Simulation summary

r2SCAN + spin-orbit coupling gives electrons in the conduction band of chalcopyrite AgAlS2 a thermoelectric power (TEP) at room temperature with doping of 1e+18 per cubic centimetre of -314 μV/K, a thermoelectric power (TEP) at room temperature with doping of 1e+19 per cubic centimetre of -136 μV/K and a thermoelectric power (TEP) at room temperature with doping of 1e+20 per cubic centimetre of -36 μV/K.
HSE06 + spin-orbit coupling gives electrons in the conduction band of As2 O8 Sr1 Ti1 (C2/m) a thermoelectric power (TEP) at room temperature with doping of 1e+18 per cubic centimetre of -602 μV/K, a thermoelectric power (TEP) at room temperature with doping of 1e+19 per cubic centimetre of -404 μV/K, a thermoelectric power (TEP) at room temperature with doping of 1e+20 per cubic centimetre of -206 μV/K and a thermoelectric power (TEP) at room temperature with doping of 1e+21 per cubic centimetre of -42 μV/K.
HSE06 + spin-orbit coupling gives electrons in the conduction band of Ag2 Cd1 S1 Se3 Sn1 (Cm) a thermoelectric power (TEP) at room temperature with doping of 1e+18 per cubic centimetre of -219 μV/K, a thermoelectric power (TEP) at room temperature with doping of 1e+19 per cubic centimetre of -78 μV/K and a thermoelectric power (TEP) at room temperature with doping of 1e+20 per cubic centimetre of -23 μV/K.
r2SCAN + spin-orbit coupling gives electrons in the conduction band of Ir1 P2 (P2_1/c) (remark: The undoped crystal's own electrons and holes change the coefficient by 10 μV/K or more up to 10¹⁸ per cm³ at 600 K and up to 10¹⁹ at 900 K, and the second set's often at heavier doping and lower temperature too. Those values, of which some even have their sign reversed, hang on the gap, and on giving electrons and holes the same relaxation time. r2SCAN usually makes a gap too narrow. HSE06 gives these bands a gap of 1.17 eV) a thermoelectric power (TEP) at room temperature with doping of 1e+18 per cubic centimetre of -481 μV/K, a thermoelectric power (TEP) at room temperature with doping of 1e+19 per cubic centimetre of -286 μV/K, a thermoelectric power (TEP) at room temperature with doping of 1e+20 per cubic centimetre of -115 μV/K and a thermoelectric power (TEP) at room temperature with doping of 1e+21 per cubic centimetre of -32 μV/K.
r2SCAN + spin-orbit coupling predicts that electrons in the conduction band of Ca1 Ge2 Mg1 O6 (C2/c) has a thermoelectric power (TEP) at room temperature with doping of 1e+18 per cubic centimetre of -377 μV/K, a thermoelectric power (TEP) at room temperature with doping of 1e+19 per cubic centimetre of -189 μV/K and a thermoelectric power (TEP) at room temperature with doping of 1e+20 per cubic centimetre of -57 μV/K.
r2SCAN + spin-orbit coupling gives electrons in the conduction band of Bi2 O6 Te1 (P2_1/c) a thermoelectric power (TEP) at room temperature with doping of 1e+18 per cubic centimetre of -691 μV/K, a thermoelectric power (TEP) at room temperature with doping of 1e+19 per cubic centimetre of -492 μV/K, a thermoelectric power (TEP) at room temperature with doping of 1e+20 per cubic centimetre of -297 μV/K and a thermoelectric power (TEP) at room temperature with doping of 1e+21 per cubic centimetre of -118 μV/K.
HSE06 + spin-orbit coupling predicts that electrons in the conduction band of Ge2 Li4 N6 Sr3 (C2/m) has a thermoelectric power (TEP) at room temperature with doping of 1e+18 per cubic centimetre of -363 μV/K, a thermoelectric power (TEP) at room temperature with doping of 1e+19 per cubic centimetre of -182 μV/K, a thermoelectric power (TEP) at room temperature with doping of 1e+20 per cubic centimetre of -106 μV/K and a thermoelectric power (TEP) at room temperature with doping of 1e+21 per cubic centimetre of -39 μV/K.
r2SCAN + spin-orbit coupling predicts that holes in Rb2GeSi3O9 (P63/m) has a thermoelectric power (TEP) at room temperature with doping of 1e+18 per cubic centimetre of 699 μV/K, a thermoelectric power (TEP) at room temperature with doping of 1e+19 per cubic centimetre of 501 μV/K, a thermoelectric power (TEP) at room temperature with doping of 1e+20 per cubic centimetre of 304 μV/K and a thermoelectric power (TEP) at room temperature with doping of 1e+21 per cubic centimetre of 122 μV/K.
r2SCAN + spin-orbit coupling predicts that electrons in the conduction band of ordered Mg0.25Cd0.75Te (P-43m) has a thermoelectric power (TEP) at room temperature with doping of 1e+18 per cubic centimetre of -232 μV/K, a thermoelectric power (TEP) at room temperature with doping of 1e+19 per cubic centimetre of -82 μV/K and a thermoelectric power (TEP) at room temperature with doping of 1e+20 per cubic centimetre of -23 μV/K.
HSE06 + spin-orbit coupling predicts that electrons in the conduction band of Cr1 Li2 O4 (R-3) (remark: The electrons are so heavy that they may hop rather than move in bands, which the calculation assumes) has a thermoelectric power (TEP) at room temperature with doping of 1e+18 per cubic centimetre of -815 μV/K, a thermoelectric power (TEP) at room temperature with doping of 1e+19 per cubic centimetre of -616 μV/K, a thermoelectric power (TEP) at room temperature with doping of 1e+20 per cubic centimetre of -418 μV/K and a thermoelectric power (TEP) at room temperature with doping of 1e+21 per cubic centimetre of -220 μV/K.
r2SCAN + spin-orbit coupling gives mobile holes (h⁺) in Mg1 O6 Sc2 Sn1 (R3) a thermoelectric power (TEP) at room temperature with doping of 1e+18 per cubic centimetre of 822 μV/K, a thermoelectric power (TEP) at room temperature with doping of 1e+19 per cubic centimetre of 624 μV/K, a thermoelectric power (TEP) at room temperature with doping of 1e+20 per cubic centimetre of 426 μV/K and a thermoelectric power (TEP) at room temperature with doping of 1e+21 per cubic centimetre of 230 μV/K.
r2SCAN + spin-orbit coupling gives electrons in the conduction band of F2 Li1 O8 Si2 Y3 (C2/c) a thermoelectric power (TEP) at room temperature with doping of 1e+18 per cubic centimetre of -480 μV/K, a thermoelectric power (TEP) at room temperature with doping of 1e+19 per cubic centimetre of -286 μV/K, a thermoelectric power (TEP) at room temperature with doping of 1e+20 per cubic centimetre of -117 μV/K and a thermoelectric power (TEP) at room temperature with doping of 1e+21 per cubic centimetre of -43 μV/K.